Simulation summary

SnGe3S4 (Pm), T = 600 K; r2SCAN+rVV10; median v_g of heat-carrying phonons along the direction of lowest κ: 1.6 km s⁻¹; median heat-carrier lifetime in the least thermally conductive direction: 14 ps
LiSr2NH2 (Pnma), T = 300 K; r²SCAN; median group velocity of heat-carrying phonons along the direction of highest thermal conductivity: 2.2 km s⁻¹; κ-weighted median phonon lifetime for transport along the most conductive direction: 9.3 ps
VO(OH)2 (C2/c), at 300 K; r2SCAN+U+rVV10; median group velocity of heat-carrying phonons along the direction of highest thermal conductivity: 3.7 km s⁻¹; κ-weighted median phonon lifetime for transport along the most conductive direction: 11 ps
CoB (Pnma), at 600 K; r²SCAN; median group velocity of heat-carrying phonons along the direction of highest thermal conductivity: 3.2 km s⁻¹; κ-weighted median phonon lifetime for transport along the most conductive direction: 4.2 ps
Ga4SiO8 (C2/m), T = 600 K; r²SCAN; median group velocity of heat-carrying phonons along the direction of highest thermal conductivity: 3.0 km s⁻¹; κ-weighted median phonon lifetime for transport along the most conductive direction: 2.5 ps
Ta3AlC2 (P63/mmc), at 300 K; r²SCAN; median group velocity of heat-carrying phonons along the direction of highest thermal conductivity: 1.7 km s⁻¹; κ-weighted median phonon lifetime for transport along the most conductive direction: 47 ps
Fe(SeO4)F (C2/c), at 600 K; r2SCAN+U; median v_g of heat-carrying phonons along the direction of lowest κ: 1.5 km s⁻¹; median heat-carrier lifetime in the least thermally conductive direction: 1.5 ps
PbAs2O6 (P-31m), T = 600 K; r²SCAN; median v_g of heat-carrying phonons along the direction of lowest κ: 2.5 km s⁻¹; median heat-carrier lifetime in the least thermally conductive direction: 7.6 ps
Ta3Sb(PO4)6 (R3), T = 300 K; r²SCAN; median heat-carrier speed: 2.5 km s⁻¹
Ag2CdO4 (I4_1/amd), T = 300 K; r²SCAN; median group velocity of heat-carrying phonons along the direction of highest thermal conductivity: 3.4 km s⁻¹; κ-weighted median phonon lifetime for transport along the most conductive direction: 5.8 ps
PbCuP2O7 (P2_1/c), T = 300 K; r²SCAN; median v_g of heat-carrying phonons along the direction of lowest κ: 1.1 km s⁻¹; median heat-carrier lifetime in the least thermally conductive direction: 9.6 ps
La2OS2 (Cmc2_1), T = 600 K; r²SCAN; median v_g of heat-carrying phonons along the direction of lowest κ: 1.9 km s⁻¹; median heat-carrier lifetime in the least thermally conductive direction: 5.0 ps
Cu2MoSe4 (P-42m), T = 600 K; r2SCAN+rVV10; median group velocity of heat-carrying phonons along the direction of highest thermal conductivity: 1.6 km s⁻¹; κ-weighted median phonon lifetime for transport along the most conductive direction: 9.4 ps
Ca5Ir3O12 (P-62m), T = 600 K; r²SCAN; median v_g of heat-carrying phonons along the direction of lowest κ: 2.4 km s⁻¹; median heat-carrier lifetime in the least thermally conductive direction: 10 ps
CuP2O6 (C2/c), T = 300 K; r²SCAN; median heat-carrier speed: 1.8 km s⁻¹
Ba2VN3 (Cmce), at 300 K; r²SCAN; median v_g of heat-carrying phonons along the direction of lowest κ: 1.8 km s⁻¹; median heat-carrier lifetime in the least thermally conductive direction: 12 ps